Simulation summary

## monoclinic In1 S3 Sb1 [No. 11]
optB86b-vdW results
unit cell volume: 259.4 Å³
number of formula units Z: 2

## BiOI [R-3m]
r2SCAN+D4 results
unit cell volume (hexagonal axes, 18 atoms): 462.8 Å³
volume per atom: 25.71 Å³